First-principles data

compound	case	functional	remark	result	experiment
PrHg(111) on indium monoselenide (0001) (P-6m2)	-	r2SCAN+rVV10 with HSE06 band edges	this method failed a lab check: a barrier's change between two metals on one substrate; 4f levels left out	n-SBH 0.84 eV; p-SBH 0.27 eV	-
indium(101) on SrCaSn(001)	-	r2SCAN+rVV10 with HSE06 band edges	this method failed a lab check: a barrier's change between two metals on one substrate	n-SBH 0.48 eV; p-SBH 0.14 eV	-
NdZn(111) on AlInN2(100) [wurtzite (11-20)], coincidence cell 2	-	r2SCAN+rVV10 with HSE06 band edges	this method failed a lab check: a barrier's change between two metals on one substrate; 4f levels left out	n-SBH 0.822 eV; p-SBH 1.69 eV	-
chromium aluminum carbide in contact with 4H-SiC(000-1)	-	r2SCAN with HSE06 band edges	this method failed its lab check	n-SBH 2.34 eV; p-SBH 0.80 eV	-
LaOs2 in contact with AlGaN2(0001)	-	r2SCAN with HSE06 band edges	this method failed its lab check	n-SBH 0.85 eV; p-SBH 3.34 eV	-
MoIr on GaSb(110)	-	r2SCAN with HSE06 band edges	this method failed its lab check	n-SBH 0.25 eV; p-SBH 0.29 eV	-
hafnium(0001)/1L titanium trisulfide	-	r2SCAN+rVV10 with HSE06 band edges	the sheet didn't stay whole; this method failed a lab check: a barrier's change between two contacts, against spectra	n-SBH -0.115 eV; p-SBH 1.23 eV	-
molybdenum(110) on SiGe(110)	-	r2SCAN+rVV10 with HSE06 band edges	this method failed a lab check: a barrier's change between two metals on one substrate	n-SBH 0.614 eV; p-SBH 0.394 eV	-
silver(001)/lithiophosphate-structured lithium phosphate (110)	-	r2SCAN+rVV10 with HSE06 band edges	-	n-SBH 4.61 eV	-
titanium carbide (100) on lutetium niobate (110)	-	r2SCAN+rVV10 with HSE06 band edges	this method failed a lab check: a barrier's change between two metals on one substrate	n-SBH 2.04 eV; p-SBH 3.16 eV	-
Si(001)/NiSi(001) heterointerface with P atoms occupying Si sites	2D concentration of 1.12×10¹⁴ atoms per cm²	DFT-r2SCAN	an idealized interface; this method failed its lab check	Schottky barrier height for electrons 0.53 eV; p-type Schottky barrier height 0.25 eV	-
antimony(0001) on calcium molybdate (001)	-	r2SCAN+rVV10 with HSE06 band edges	this method failed a lab check: a barrier's change between two metals on one substrate	n-SBH 0.850 eV; p-SBH 3.97 eV	-
tin(100)/BaO-terminated cubic perovskite-structured barium titanate (001)	-	r2SCAN+rVV10 with HSE06 band edges	the interface didn't stay intact	n-SBH 1.44 eV	-
P63/mmc Ru(10-11) on F-43m BN(110)	-	r2SCAN+rVV10 with HSE06 band edges	this method failed a lab check: a barrier's change between two metals on one substrate	n-SBH 3.12 eV; p-SBH 2.67 eV	-
palladium(111)/1L arsenene	-	r2SCAN+rVV10 with HSE06 band edges	this method failed a lab check: a barrier's change between two contacts, against spectra	n-SBH 1.005 eV; p-SBH 1.10 eV	-
palladium monosilicide in contact with indium phosphide (100)	-	r2SCAN with HSE06 band edges	this method failed a lab check: a barrier's change between two contacts on one III–V crystal; this method failed a lab check: a barrier's change between two nitrides or other such compounds on Si or Ge	n-SBH 0.45 eV; p-SBH 0.89 eV	-
titanium digermanide (111) on praseodymium oxyiodide (001)	-	r2SCAN+rVV10 with HSE06 band edges	this method failed a lab check: a barrier's change between two metals on one substrate; 4f levels left out	n-SBH 1.82 eV; p-SBH 2.50 eV	-
platinum(100) on potassium azide (112)	-	r2SCAN+rVV10 with HSE06 band edges	this method failed a lab check: a barrier's change between two metals on one substrate	n-SBH 2.98 eV; p-SBH 2.54 eV	-
titanium disilicide (001) (Fddd) on calcium sulfide (100)	-	r2SCAN+rVV10 with HSE06 band edges	this method failed a lab check: a barrier's change between two metals on one substrate	n-SBH 0.947 eV; p-SBH 2.45 eV	-
Fd-3m LiZn(110) on P42/mnm TiO2(110), fit 2	-	r2SCAN+rVV10 with HSE06 band edges	this method failed a lab check: a barrier's change between two metals on one substrate	n-SBH 0.371 eV; p-SBH 3.00 eV	-
Ru2Si on c-BN(001)	-	r2SCAN with HSE06 band edges	this method failed its lab check	n-SBH 3.36 eV; p-SBH 2.42 eV	-
YRh on Ge(110)	-	r2SCAN with HSE06 band edges	this method failed its lab check	n-SBH 0.70 eV; p-SBH -0.04 eV	-
Fm-3m Ag(100) on P-4m2 InGaSb2(001) [zincblende (100)]	-	r2SCAN+rVV10 with HSE06 band edges	this method failed a lab check: a barrier's change between two metals on one substrate	n-SBH 0.11 eV; p-SBH 0.01 eV	-
titanium nitride (001)/Ca-terminated orthorhombic perovskite-structured calcium titanate (010)	-	r2SCAN+rVV10 with HSE06 band edges	-	n-SBH 0.30 eV	-
dicobalt silicide (101) on boron arsenide (110)	-	r2SCAN+rVV10 with HSE06 band edges	this method failed a lab check: a barrier's change between two metals on one substrate	n-SBH 1.22 eV; p-SBH 0.538 eV	-
niobium disulfide/1L antimony telluride	-	r2SCAN+rVV10 with HSE06 band edges	this method failed a lab check: a barrier's change between two contacts, against spectra	n-SBH 0.572 eV; p-SBH 0.162 eV	-
CuPd(110)/Ca-terminated orthorhombic perovskite-structured calcium stannate (010)	-	r2SCAN+rVV10 with HSE06 band edges	-	n-SBH 1.10 eV	-
gold(001)/hafnium oxide (101) (tetragonal zirconia type)	-	r2SCAN+rVV10 with HSE06 band edges	-	n-SBH 2.69 eV	Au on HfO2: Schottky barrier for electrons 3.7 eV (film, internal photoemission)
tantalum carbide (100) on cubic germanium telluride (100)	-	r2SCAN+rVV10 with HSE06 band edges	this method failed a lab check: a barrier's change between two metals on one substrate	n-SBH 0.20 eV; p-SBH 0.08 eV	-
RuO2 on ZnS(110)	-	r2SCAN with HSE06 band edges	this method failed a lab check: a barrier's change between two contacts on one III–V crystal; this method failed a lab check: a barrier's change between two nitrides or other such compounds on Si or Ge	n-SBH 1.97 eV; p-SBH 1.39 eV	-
Pm-3m HoRh(100) on P42/mnm GeO2(100)	-	r2SCAN+rVV10 with HSE06 band edges	this method failed a lab check: a barrier's change between two metals on one substrate; 4f levels left out	n-SBH -0.198 eV; p-SBH 3.95 eV	-
Ni2Ga3 on 6H-SiC(000-1)	-	r2SCAN with HSE06 band edges	this method failed its lab check	n-SBH 1.30 eV; p-SBH 1.61 eV	-